crystal & symmetry & functional & result \\
\hline
tetragonal Ca4ZnO5 & I4, tetragonal & hybrid DFT (HSE06) & volume of the conventional unit cell (20 atoms) 261.2 Å³ \\
orthorhombic barium titanium trisulfide & Pnma, orthorhombic & r2SCANh & conventional cell volume 471.4 Å³; number of atoms in the cell 20 \\
CsRbAs2F8 & C2 & SevenNet-l3i5+D3(BJ) (machine-learned potential) & volume of the unit cell 485.1 Å³; number of formula units Z 2 \\
triclinic Ca7BeGe16O40 & P1, triclinic & hybrid DFT (HSE06) & unit-cell volume 726.4 Å³; number of atoms in the cell 64 \\